At the r2SCAN+rVV10 level, a neutral As vacancy defect (Vac(As)) in As2Te2S (space group R-3m) (As-rich limit) shows a defect formation energy of 1.51 eV.
According to r2SCAN+U, RbVF3 (space group Pm-3m) has an energy above hull of 0.0 meV/atom and a density of 4.37 g/cm³.
According to HSEsol, the (101) facet of YCoSb2 (space group P4/nmm) (7.8 Å thin film) has a density of states within about 0.2 eV of the Fermi level of 0.226 states/eV per atom, a spin polarisation near the Fermi level of -16.70 % and a largest spin moment on one atom of 1.758 μB.
According to r²SCAN, the (010) surface of YSc2PtGa3Ge2 (space group Amm2) (5.9 Å film) has a mean distance to the nearest neighbour of 2.654 Å, a distance between the film's outermost nuclei of 4.630 Å and a shortest distance between two atoms of 2.592 Å.
According to r²SCAN, ScZrFe (space group C2/m) has a quadrupole coupling size (Zr) of 16.7 MHz, a highest NQR line (Zr) of 4.52 MHz, a field gradient Vzz (Fe) of 3.03 ×10²¹ V/m² and a field gradient's asymmetry (Fe) of 0.98.
According to r2SCAN+U, Li2V3SbO8 (space group R-3m) has an electron density of states mass of 22 m_e, an effective density of conduction states at 300 K of 2.5e+21 per cm³, a distance to the next conduction band of its spin of 0.00 eV, a hole mass of 21 m_e, a hole density of states mass of 24 m_e and an effective density of valence states at 300 K of 2.9e+21 per cm³.
At the r²SCAN level, Sc6Ru5Au (space group Immm) shows an interband ε2 (3 eV) of 13 and an interband ε2 (5 eV) of 12.
At the B3LYP level, AgCu7P8N16 (space group I-4) shows a density of 5.26 g/cm³ and an energy above competing phases of 63 meV/atom.
At the r²SCAN level, Ce2ZrTiN5 (space group Cmc21) shows a volume of 13.3 Å³/atom.
According to r²SCAN, Ba2Zn2As2O (space group C2/m) has a mean Bader charge (Ba) of 1.41 e, a mean Bader charge (Zn) of 0.63 e, a mean Bader charge (As) of -1.34 e and a mean Bader charge (O) of -1.39 e.
According to HSE06, As migration by the interstitial mechanism in Si (space group Fd-3m) (diamond-cubic, charge +1) (remark: In r2SCAN a form with the displaced host atom further from the guest, or the host further rearranged, lies up to 0.1 eV below the lowest compact form) has a migration barrier (in all three dimensions) of 0.11 eV.
According to r²SCAN, Cu3Si2 (space group R-3m) has a bulk modulus of 141 GPa.
At the r2SCAN+rVV10 with HSE06 band edges level, a H interstitial defect (H(i)) in beta-GaS (space group P63/mmc) (Δμ at the growth limit of lowest defect ΔH_f) shows a formation energy with Fermi level in mid gap of 1.98 eV.
At the r2SCAN+rVV10 level, Li2MgSe2 (space group R3m) shows a shear modulus of 20 GPa and a Young's modulus of 53 GPa.
According to HSE06, a randomly mixed alloy of Sr0.25Ca0.75WO4 (space group I41/a) has a gaps to the conduction edge at other points (near k = (0.36, 0.54, 0)) of 6.05 eV.
At the r²SCAN level, LiGdP4O12 (space group C2/c) shows an elastic constant (C46) of -0.1 GPa.